Calculations on MoWO6 [R3m] (+2% uniaxial strain along [0001], other dimensions held) with DFT-HSE06 yield a ⟨dNN⟩ of 1.755 Å, a shortest Mo–neighbor distance in the first coordination shell of 1.747 Å and a largest Mo–ligand distance in the first coordination shell of 1.747 Å. Calculations on GaFeU [P-62m] (+2.4% uniaxial strain along [0001], other dimensions held) with DFT-PBEsol yield a ⟨dNN⟩ of 2.586 Å, a shortest Fe–neighbor distance in the first coordination shell of 2.515 Å and a largest Fe–ligand distance in the first coordination shell of 2.776 Å. With DFT-PBEsol, we obtain for Ni5CoO8 [F-43m] (+2% biaxial strain in the (111) plane, other dimensions held) a ⟨dNN⟩ of 1.908 Å, a shortest Ni–neighbor distance in the first coordination shell of 1.902 Å and a largest Ni–ligand distance in the first coordination shell of 1.981 Å. Calculations on Zn12Cr [Im-3] (on the lattice of CrAl12) with DFT-PBEsol yield a ⟨dNN⟩ of 2.685 Å and a Zn-site bond length averaged over the 11 nearest neighbours of 2.783 Å. With DFT-r2SCAN, we obtain for the (101) surface of BaLa2Zn3 [P4/mmm] (14.3 Å film) a ⟨dNN⟩ of 3.119 Å, a z_max − z_min of the slab's atomic positions of 12.75 Å and a shortest nearest-neighbor distance of 2.681 Å. With DFT-PBEsol, we obtain for PtEuGe3 [I4mm] (+1.5% shear strain between [100] and [001]) a ⟨dNN⟩ of 2.604 Å, a shortest Eu–neighbor distance in the first coordination shell of 3.232 Å and a largest Eu–ligand distance in the first coordination shell of 3.500 Å. Calculations on a (1 0 0) slab of LaSrGe4 [I-4m2] (9.0 Å film) with DFT-PBEsol yield a ⟨dNN⟩ of 2.668 Å, a z_max − z_min of the slab's atomic positions of 7.573 Å and a shortest nearest-neighbor distance of 2.458 Å. Calculations on Sn5Se7 [P-3m1] (on the lattice of Sn5Te7) with r2SCAN+rVV10 yield a ⟨dNN⟩ of 2.851 Å and a mean radius of the first coordination shell around the selenium site of 2.936 Å.